Task: estimate the DFT-r2SCAN result for GaLa4Ge3 (Pmm2).
Answer: total spin moment 0.00 μB per formula unit

Q: What does DFT-r2SCAN give for CrNdS3 (Pnma) (remark: 4f moments left out)?
A: The total spin moment is 0.00 μB/formula unit.

Q: What does AM05 give for FeMnTe2 (P-3m1) (remark: another spin order may be lower)?
A: The net moment per formula unit is 4.82 μB.

Task: estimate the r²SCANh result for Nb8SiO22 (C2).
Answer: net moment per formula unit 0.00 μB

Task: estimate the DFT-r2SCAN result for Au2CuMn (P4/mmm).
Answer: total spin moment 4.37 μB/formula unit

Q: What does PBEsol+U give for silver chromite (AgCrO2) (Cmcm)?
A: The total magnetization per formula unit is 0.00 μB.

Q: What does PBE+U give for NbMn3RbO9 (Pmn21) (remark: another spin order may be lower)?
A: The magnetic moment per formula unit is 9.00 μB.

Q: What does DFT-PBEsol give for BiRhCa (Pnma)?
A: The magnetic moment is 0.00 μB/formula unit.

Task: estimate the DFT-r2SCAN result for V2Ti3MgSi2O16 (P-4).
Answer: net magnetic moment 0.00 μB/formula unit

Task: estimate the DFT-r2SCAN result for Co6Fe5Ge (Immm).
Answer: net magnetisation 25.49 μB per formula unit

Q: What does BLYP give for VNbF6 (I4/mmm)?
A: The net moment per formula unit is 0.00 μB.

Task: estimate the r²SCAN+U result for IrTiInO5 (Pmc21).
Answer: magnetic moment per formula unit 0.00 μB

Q: What does LDA (VWN) give for ZrVS2Se2 (P-3m1) (remark: another spin order may be lower)?
A: The net moment is 0.91 μB/formula unit.

Q: What does DFT-r2SCAN give for BiGa2Ca5 (I4/mcm)?
A: The magnetic moment is 0.97 μB/formula unit.

Q: What does DFT-PBEsol give for Pt2CoSc (P4/mmm) (remark: other calculations of this phase find no net moment)?
A: The net magnetisation is 1.59 μB per formula unit.

Q: What does DFT-r2SCAN give for cryolite-type sodium hexafluorochromate(III) (remark: the magnetic order is undecided)?
A: The magnetic moment is 3.0 μB/formula unit.